Within AM05, Ge3Si11 in R3m (remark: doubtful: it includes the strain energy of another functional's geometry) is found to have an E_f of 0.02 eV/atom.
Within r2SCAN, La2Pd4Ge3Si in P-4m2 is found to have an E_f of -0.89 eV/atom.
LaBiAl2O6 in R3 was studied in SevenNet-l3i5 (machine-learned potential), where its E_f equals -2.69 eV/atom.
Rh3CuIn4 in P4/mmm was studied in SCAN (remark: doubtful: it includes the strain energy of another functional's geometry), where its E_f equals -0.32 eV/atom.
Within r2SCAN, a disordered solid solution of TaNb (Nb content 50%) in Im-3m is found to have an E_f of 0.00 eV/atom.
SrSe2F10 in C2/c was studied in r2SCAN+rVV10, where its E_f equals -2.40 eV/atom.
CaLaAg2 in P4/mmm was studied in r2SCAN, where its E_f equals -0.27 eV/atom.
Within r2SCAN, Sc5Cu3 in P4/mmm is found to have an E_f of -0.17 eV/atom.
Tl6MoO12 in R-3 was studied in r2SCAN, where its E_f equals -1.05 eV/atom.
FeSi-type PtAl was studied in PET-MAD (a learned potential that was trained on r2SCAN), at its own relaxed structure and not DFT's, where its E_f equals -1.11 eV/atom. When it is measured, the formation enthalpy is -47.95 kcal/mol (298 K).
Within r2SCAN, La4YMg in P4/mmm is found to have an E_f of -0.03 eV/atom.
Within r2SCAN, FeSi2 in Cmce is found to have an E_f of -0.28 eV/atom. In the lab, it shows a formation enthalpy of -81.2 kJ/mol (298 K).